Computed values

| compound | symmetry | system | expt. | functional | remark | result |
|---|---|---|---|---|---|---|
| tetragonal Cu₃Zn₂Ga₃S₈ | P4̄ | - | - | DFT-r2SCAN | - | O₂ uptake by weight in the first reaction step 4.6 % |
| monoclinic C₄H₄O₄ | Pc | - | - | r²SCAN+rVV10 | - | dE_g/dP -115 meV/GPa; computed dE_g/d ln V 1.83 eV; computed volume deformation potential of the minimum direct band gap 1.41 eV; bulk modulus (K) 16.0 GPa |
| Cs2SrH4 | I4/mmm | - | - | DFT-HSE06 | - | ΔHf -0.35 eV/atom |
| monoclinic ZrTi₄Ir | C2/m | (100) slab, 12.1 Å film | - | DFT-PBEsol | - | specific surface energy 2.44 J m-2 |
| glassy Ge₀.₄₈Te₀.₁₄Se₀.₃₈ | - | - | - | r²SCAN+rVV10 | a learned potential made the glass; its conductivities tend to be high | k_min(300 K) in the Cahill-Pohl model 0.34 W/m·K; Cahill minimum lattice thermal conductivity κ_min at high temperature 0.34 W/m·K; longitudinal sound speed cL 2.69 km/s; transverse sound speed cT 1.48 km/s |
| hexagonal Mg₂PdAl | P6₃/mmc | - | - | HISS | - | C33 116.3 GPa; C44 52.83 GPa; Poisson's ratio (Voigt–Reuss–Hill average) 0.268; longitudinal wave velocity of the polycrystalline aggregate 5.745 km/s; speed of sound (shear waves, polycrystal) 3.233 km/s; elastic Debye temperature θD 408.7 K |
| hexagonal zinc telluride | P6₄22 | -1% biaxial strain in the (10-10) plane | unstrained ZnTe (F-43m): electron mass = 0.12 m_e (average weighted mass) | DFT-r2SCAN | - | average electron effective mass 0.09 mₑ |
| monoclinic AgCd₂GaSe₄ | Cm | (010) slab, 10.4 Å film | - | r²SCAN+D4 | - | surface electron affinity (EA) 4.32 eV |
| Ba3MgSi2O8 | P-3 | electrons | - | HSE06 + spin-orbit coupling | - | Seebeck coefficient S at T = 900 K and doping concentration 1e+18 cm⁻³ -711 uV/K; Seebeck coefficient S at T = 900 K and doping concentration 1e+19 cm⁻³ -513 uV/K; Seebeck coefficient S at T = 900 K and doping concentration 1e+20 cm⁻³ -316 uV/K; Seebeck coefficient S at T = 900 K and doping concentration 1e+21 cm⁻³ -124 uV/K |
| rhombohedral BaCo₃(CO₃)₄ | R3 | - | - | r²SCAN+U | - | largest spin magnetic moment in an atom-centered sphere 2.63 Bohr magnetons |
| orthorhombic RbLiPaS₃ | Cmcm | - | - | r²SCAN+rVV10 | - | effective mass of electrons along the crystallographic a axis 4.6 mₑ; electron mass parallel to the c-axis 7.6 mₑ; me* along b 25 mₑ |
| ZB gallium arsenide | - | Fe_Ga, in the growth that favours it most | - | r²SCAN with HSE06 band edges | - | E_form (EF at midgap) 0.89 eV |
| cubic UOs₃ | Pm3̄m | - | - | DFT-r2SCAN | - | density of states at the Fermi energy 0.68 per eV per atom |
| monoclinic Rb₂PuBr₄Cl₂ | C2/m | - | - | r²SCAN+U | - | magnetic moment per atom 0.00 μB per atom |
| tetragonal CoNiPd | I4mm | - | - | DFT-r2SCAN | - | imaginary part of the interband dielectric function at 0.5 eV 81; imaginary part of the interband dielectric function at 0.75 eV 61; imaginary part of the interband dielectric function at 1 eV 50; imaginary part of the interband dielectric function at 1.25 eV 38; imaginary part of the interband dielectric function at 1.5 eV 32; imaginary part of the interband dielectric function at 2 eV 22 |
| orthorhombic Ca₇Pd₂Ag₂ | Imm2 | - | - | DFT-r2SCAN | - | Bader partial charge averaged over Ca sites 1.26 e; Bader partial charge averaged over Pd sites -2.49 e; Bader partial charge averaged over Ag sites -1.91 e |
| monoclinic LaGaTe₂ | P2₁/m | - | - | r²SCAN+rVV10 | - | elastic tensor component C11 112 GPa; elastic tensor component C12 24.7 GPa; elastic tensor component C13 30.4 GPa; elastic tensor component C22 74.9 GPa; elastic tensor component C23 37.7 GPa; elastic tensor component C33 86.9 GPa |
| trigonal GeO₂ (011̄1)/monoclinic HgCdO₂ (111̄) stack, coincidence cell 2 | - | - | - | r²SCAN+rVV10 | - | shortest interfacial contact distance 1.74 Å |
| orthorhombic lanthanum disulfide | - | (100) slab, top layer a half-occupied layer of S, then a half-occupied layer of S, LaS, LaS and S | - | DFT-r2SCAN | - | isotropic part of the surface stress tensor (positive for tension) 0.2 N/m |
| Ca2PtSnO6 | P21/c | Pt on Ca's site | - | DFT-HSE06 | further charges may be stable | (2+/1+) level relative to the valence band maximum 0.91 eV; (2+/1+) level's depth below the conduction band minimum 1.85 eV; (1+/0) level relative to the valence band maximum 1.35 eV; (1+/0) level's depth below the conduction band minimum 1.41 eV |
| tetragonal Ba₂IrO₄ | I4/mmm | +1% biaxial strain in the (110) plane | - | DFT-HSE06 | - | frequency of the lowest Γ-point optical mode (negative values denote imaginary frequencies) 89.14 cm⁻¹ |
| cubic VN (100)/cubic CdTe (100) stack | - | - | - | r²SCAN+rVV10 | this method failed a lab check: work of separation | work per unit area to separate the interface into two free surfaces 0.57 J m-2 |
| B2AsP | P-4m2 | P on B's site | - | r²SCAN with HSE06 band edges | - | (2+/1+) level relative to the valence band maximum 0.96 eV; (2+/1+) level's depth below the conduction band minimum 0.85 eV; (1+/0) level relative to the valence band maximum 1.52 eV; (1+/0) level's depth below the conduction band minimum 0.28 eV |
| monoclinic Ca₂CeZrAs₄ | P2/m | - | - | DFT-r2SCAN | - | electron density-of-states effective mass 0.62 mₑ; effective density of states for electrons at room temperature 1.2e+19 per cm³; ΔE to next CB 0.01 eV; mh* 0.63 mₑ; DOS effective mass m*_DOS (holes) 0.99 mₑ; valence-band effective DOS at room temperature 2.5e+19 per cm³ |
| monoclinic In₄GaAs₅ | Cm | neutral V_In (site 4 of 4), 30-atom cell | - | MS1 | - | highest spin moment of any atom 0.229 Bohr magnetons |
| rhombohedral Li₂PtAl₃O₆ | R3̄m | - | - | DFT-PBEsol | - | cell volume per atom 8.8 Å³/atom |
| monoclinic CaCuGeO₄·H₂O | P2₁/c | - | - | r²SCAN+U | - | EFG Vzz (Ca) 1.51 ×10²¹ V/m²; asymmetry parameter of the electric field gradient at Ca 0.46; magnitude of CQ(Ca) 1.49 MHz; Ca NQR frequency ν_NQR (highest line) 0.312 MHz; EFG Vzz (Ge) 4.61 ×10²¹ V/m²; asymmetry parameter of the electric field gradient at Ge 0.69 |
| orthorhombic LaInS₃ | Pnma | V_In | - | r²SCAN with HSE06 band edges | further charges may be stable | (1+/1-) level relative to the valence band maximum 0.85 eV; (1+/1-) level's depth below the conduction band minimum 0.94 eV; (1-/3-) level relative to the valence band maximum 1.23 eV; (1-/3-) level's depth below the conduction band minimum 0.56 eV |
| monoclinic Bi(NO₃)₃ | P2₁/c | - | - | r²SCAN+rVV10 | - | elastic tensor component C11 38.9 GPa; elastic tensor component C12 19.2 GPa; elastic tensor component C13 11.6 GPa; elastic tensor component C22 53.0 GPa; elastic tensor component C23 11.7 GPa; elastic tensor component C33 31.6 GPa |
| trigonal Mg₄Zn₃NiO₈ | P3m1 | - | - | DFT-PBEsol | - | magnetic moment per atom 0.13 μB per atom |
| tetragonal SrGeN₂ | I4̄2d | - | - | DFT-r2SCAN | signs depend on the cell's orientation | r63 (electronic contribution) -1.50 pm/V; r41 (electronic contribution) -1.65 pm/V |
| BaCa6Mg3Sn2Si6O24 | P-3 | - | - | r²SCAN+rVV10 | - | mass per unit volume 4.04 g/cm³; energy of cohesion 6.06 eV/atom |